DFT results

Within r2SCAN+Gutzwiller, CaCu5-type Ni<sub>5</sub>Y is found to have a m*/m<sub>band</sub> (Gutzwiller approximation) of 1.18, a Sommerfeld coefficient γ per formula unit in the Gutzwiller approximation of 12.3 mJ/(mol K²) and a Gutzwiller rms local moment √⟨m_z²⟩ at the most magnetic site of 0.99 μ_B. As measured, it has a Sommerfeld coefficient of 36.42 mJ/(mol K²) (Haucke compound, polycrystal, low-temperature calorimetry).